Within r2SCAN, Rh2YGe2 (I4/mmm) is found to have a TCR at room temperature of 0.36 % per K, a specific electrical resistance at 77 K of 4.2 μΩ-cm, a 8 nm wire resistivity at room temperature along the best of three axes of 26 μΩ-cm, a current-weighted electron mean free path at room temperature of 7.0 nm, a transport relaxation time τtr (Drude model, 300 K) of 11 fs and an electronic thermal conductivity LσT at room temperature (Wiedemann–Franz) of 28 W m-1 K-1.
Within r2SCAN, Sc5AsS5 (C2/m) is found to have a TCR at room temperature of 0.39 % per K, a specific electrical resistance at 77 K of 2.5 μΩ-cm, a 8 nm wire resistivity at room temperature along the best of three axes of 36 μΩ-cm, a current-weighted electron mean free path at room temperature of 8.7 nm, a transport relaxation time τtr (Drude model, 300 K) of 14 fs and an electronic thermal conductivity LσT at room temperature (Wiedemann–Franz) of 29 W m-1 K-1.
Within r2SCAN, Pd5TlP (P4/mmm) is found to have a TCR at room temperature of 0.36 % per K, a specific electrical resistance at 77 K of 2.5 μΩ-cm, a 8 nm wire resistivity at room temperature along the best of three axes of 34 μΩ-cm, a current-weighted electron mean free path at room temperature of 26 nm, a transport relaxation time τtr (Drude model, 300 K) of 33 fs and an electronic thermal conductivity LσT at room temperature (Wiedemann–Franz) of 53 W m-1 K-1.
Cu4KS3 (P4/mmm) was studied in r2SCAN, where its TCR at room temperature equals 0.35 % per K, its specific electrical resistance at 77 K equals 15 μΩ-cm, its 8 nm wire resistivity at room temperature along the best of three axes equals 81 μΩ-cm, its current-weighted electron mean free path at room temperature equals 4.0 nm, its transport relaxation time τtr (Drude model, 300 K) equals 13 fs and its electronic thermal conductivity LσT at room temperature (Wiedemann–Franz) equals 9.4 W m-1 K-1.
Bi4Sc5Se (I4/mmm) was studied in PBEsol with spin–orbit coupling, where its TCR at room temperature equals 0.35 % per K, its specific electrical resistance at 77 K equals 14 μΩ-cm, its 8 nm wire resistivity at room temperature along the best of three axes equals 96 μΩ-cm, its current-weighted electron mean free path at room temperature equals 6.0 nm, its transport relaxation time τtr (Drude model, 300 K) equals 11 fs and its electronic thermal conductivity LσT at room temperature (Wiedemann–Franz) equals 11 W m-1 K-1.
Within r2SCAN, AuTi3C (Pm-3m) is found to have a TCR at room temperature of 0.41 % per K, a specific electrical resistance at 77 K of 3.2 μΩ-cm, a 8 nm wire resistivity at room temperature along the best of three axes of 39 μΩ-cm, a current-weighted electron mean free path at room temperature of 9.4 nm, a transport relaxation time τtr (Drude model, 300 K) of 22 fs and an electronic thermal conductivity LσT at room temperature (Wiedemann–Franz) of 26 W m-1 K-1.
In3Se4 (R-3m) was studied in r2SCAN, where its TCR at room temperature equals 0.34 % per K, its specific electrical resistance at 77 K equals 23 μΩ-cm, its 8 nm wire resistivity at room temperature along the best of three axes equals 94 μΩ-cm, its current-weighted electron mean free path at room temperature equals 5.1 nm, its transport relaxation time τtr (Drude model, 300 K) equals 4.5 fs and its electronic thermal conductivity LσT at room temperature (Wiedemann–Franz) equals 7.4 W m-1 K-1.